Simulation summary

AsO2 (P42/mnm) by r²SCAN → unit cell volume (6 atoms) 65.23 Å³, volume per atom 10.87 Å³